DFT results

formula  space group  case  method  remark  result
CaCuAs  P63/mmc  Mg on Cu's site  DFT-HSE06  -  transition level ε(+1/0) measured from the VBM 0.49 eV; transition level ε(+1/0) measured down from the CBM 0.02 eV
monoclinic ZrO2  -  Sc_Zr–V_O  DFT-r2SCAN  at or just beyond a band edge in HSE06  transition level ε(-1/-2) measured from the VBM 4.35 eV
Bi2O2Se  C2/c  O vacancy  DD-RSH-CAM  further charges may be stable  transition level ε(+2/0) measured from the VBM 1.54 eV; transition level ε(+2/0) measured down from the CBM 0.11 eV
BeH4P2O4  P4_12_12  V_H  DFT-HSE06  -  transition level ε(+1/-1) measured from the VBM 4.05 eV; transition level ε(+1/-1) measured down from the CBM 3.46 eV
Mg2TeS  P3m1  F_Te  DD-RSH-CAM  -  transition level ε(+1/-1) measured from the VBM 2.63 eV; transition level ε(+1/-1) measured down from the CBM 0.46 eV
RhSr2SbO6  P2_1/c  V_O, 4e (0.25, 0.72, 0.46)  DFT-HSE06  -  transition level ε(+1/0) measured from the VBM 0.27 eV; transition level ε(+1/0) measured down from the CBM 1.76 eV; transition level ε(0/-1) measured from the VBM 1.50 eV; transition level ε(0/-1) measured down from the CBM 0.53 eV
beta-Tl2TeO3  -  V_O, 4e (0.41, 0.7, 0.3)  DD-RSH-CAM  further charges may be stable  transition level ε(+2/0) measured from the VBM 2.00 eV; transition level ε(+2/0) measured down from the CBM 1.54 eV
La2Si2O7  P1  O_i  DFT-HSE06  -  transition level ε(+2/+1) measured from the VBM 0.75 eV; transition level ε(+2/+1) measured down from the CBM 5.41 eV; transition level ε(+1/0) measured from the VBM 0.77 eV; transition level ε(+1/0) measured down from the CBM 5.39 eV; transition level ε(0/-2) measured from the VBM 2.96 eV; transition level ε(0/-2) measured down from the CBM 3.20 eV